Computed values

1. GaAlS₂Se (space group Cm), (010)-oriented surface, 11.2-Å-thick slab: PBEsol+D3(BJ) surface electron affinity 4.16 eV
2. Cd₆SSe₄Te (space group C2), (100)-oriented surface, 12.9-Å-thick slab: DFT-LDA surface electron affinity 4.67 eV